DFT (r2SCAN) run on CsPbGaF6 [P312, No. 149] finished: energy above hull (E_hull) = 53 meV per atom, cohesive energy = 4.11 eV atom⁻¹, ρ_calc = 4.58 g/cm³, DFT+SOC formation energy = -2.780 eV atom⁻¹
DFT (r2SCAN) run on Sr5Al2F16 [Ccce, No. 68] finished: energy above hull (E_hull) = 0.0 meV per atom, cohesive energy = 5.44 eV atom⁻¹, ρ_calc = 4.03 g/cm³
DFT (r2SCAN) run on Be2GeO4 [R-3, No. 148] finished: energy above hull (E_hull) = 0.0 meV per atom, cohesive energy = 5.76 eV atom⁻¹, ρ_calc = 3.89 g/cm³ [experiment: density = 3.868 g/cm³ (R-3)]
r2SCAN+rVV10 run on C17H13BrClNO [P-1, No. 2] finished: energy above hull (E_hull) = 227 meV per atom, cohesive energy = 5.13 eV atom⁻¹, ρ_calc = 1.76 g/cm³